DFT results

r2SCAN predicts that MoCrNiRu (Pmmm) has a resistivity × MFP, worst axis of 15.1 ×10⁻¹⁶ Ω m².

r2SCAN predicts that Sr2YPd4Sb3 (P-4m2) has a resistivity × MFP, worst axis of 31.1 ×10⁻¹⁶ Ω m².

r2SCAN predicts that YAg6F12 (R-3) has a resistivity × MFP, worst axis of 445 ×10⁻¹⁶ Ω m² and a current spin polarization of -100 %.

r2SCAN predicts that YNi9Cu2 (P4/mbm) has a resistivity × MFP, worst axis of 24.9 ×10⁻¹⁶ Ω m² and a current spin polarization of 38 %.